According to r2SCAN meta-GGA, monoclinic Mg2ZrO4 (space group C2/m, No. 12) has a volume of the unit cell of 180.2 Å³, a number of formula units Z of 2 and a volume per atom of 12.87 Å³.
At the rev-vdW-DF2 level, LaAg2Ga2 (space group I4/mmm) shows a volume of the unit cell (Z = 2) of 213.8 Å³.